HSE predicts that K6CaCl8 (space group Fm-3m) has a computed smallest direct gap of 6.70 eV and a computed band gap in the presence of spin-orbit coupling of 6.66 eV.
HSE gives phosphorus incorporated on the ruthenium sublattice in cubic O2 Ru1 (space group Pa-3, cubic) (1 in 8) a substitutional energy of -1.12 eV.
HSE06+D3(BJ) gives BiAlSb2S6 (space group R3m) a formation energy from the elements of -0.55 eV/atom.
HSE predicts that tetragonal Ba1 Ca2 O1 Sb2 Sr1 (space group I4mm, tetragonal) (-2.4% biaxial strain in the (001) plane) has a lowest ω_opt(Γ) (< 0 if imaginary) of 64.90 cm^-1.
HSE06+D3 predicts that rhombohedral Ge2 Li2 Te3 (space group R-3m, rhombohedral) has a formation energy from the elements of -0.49 eV/atom.
r²SCAN predicts that tetragonal Ba2 Bi1 Mg4 Sn3 (space group P-4m2, tetragonal) has a per-atom electron population of the occupied Bi(6s) states of 1.9, a centre of gravity of the occupied Bi 6s states with respect to the Fermi energy of -11.24 eV, a per-atom electron population of the occupied Bi(6p) states of 4.2 and a centre of gravity of the occupied Bi 6p states with respect to the Fermi energy of -2.81 eV.
r2SCAN+rVV10 gives rhombohedral In1 Lu1 N2 (space group R-3m, rhombohedral) a shear modulus μ of 107 GPa and a tensile modulus of 270 GPa.
DD-RSH-CAM predicts that a zinc-on-gallium antisite in tetragonal Ag1 Ga1 O4 Zn2 (space group I-42m, tetragonal) (remark: further charges may be stable) has an acceptor ionization energy (-1/0) of 1.22 eV and a charge-state transition level (-1/0) under the CBM of 1.50 eV.
r²SCAN predicts that α-Al2S3 (space group P61, hexagonal) has an E_hull of 0.0 meV per atom, a cohesive energy per atom of 4.45 eV/atom and a crystal density of 2.33 g/cc. Experiment gives it a cohesive energy of 4.59 eV per atom (heats of formation) and a density of 2.32 g/cm³ (single crystal).
r²SCAN predicts that C on O's site next to Sn on Ga's site in beta-Ga2O3 (space group C2/m) has a minimum energy found with respect to the nearest pair for charge -1 and defect–defect distance 3.64 Å of 0.70 eV.
HSE predicts that aluminum incorporated on the silicon site in a-O0.4545Si0.3636N0.1818 (mean over sites) (remark: this method missed its lab check in oxides; a learned potential made the glass; HSE06 spreads holes too much in silica) has an Et − EV, vertical transition 0 → -1 of 2.25 eV and a vertical (Franck–Condon) 0 → -1 transition level below the CBM of 3.39 eV.
r²SCAN predicts that tetragonal Cr1 Pd6 Sb1 (space group P4/mmm, tetragonal) has a magnitude of ms(Cr) with SOC of 3.48 μB.